Calculated properties

According to r2SCAN shifted to the HSE06 gap, PdLa3O6 (space group R-3) has an ordinary refractive index at 589 nm of 2.39 and a nc(589 nm) of 2.21.

At the r2SCAN+U level, Mo2CeLaO8 (space group I-4) shows a depth of the opposite-spin VBM below the overall VBM of 2.94 eV and a conduction band edge splitting ΔEc between spin channels of 0.48 eV.